Formula & Space group & System & Theory & Result \\
\hline
beta-MoO$_4$Zn & - & +3% uniaxial strain along [001] & DFT-HSE06 & longest O bond length in the first coordination shell 2.176 Å; mean transverse normal strain -1.167 % \\
O$_2$S & P2$_1$ & at 6 GPa & HSE06+D3 & longest O bond length in the first coordination shell 1.426 Å; ΔV/V -29.52 % \\
Ag$_3$InO$_8$P$_2$ & C2/m & -1.5% biaxial strain in the (001) plane & DFT-HSE06 & longest O bond length in the first coordination shell 1.548 Å; ε$_{zz}$ (z normal to the (001) plane) 2.401 % \\